Computed values

a search for surface states (r2SCAN+rVV10) run on SnCdAg2Se2S2 (C2, #5) finished: calculated extent of unoccupied surface states into the band gap = 0.00 eV, calculated energy by which filled surface states extend into the bandgap = 0.00 eV, calculated combined extension of occupied and unoccupied surface states into the gap = 0.00 eV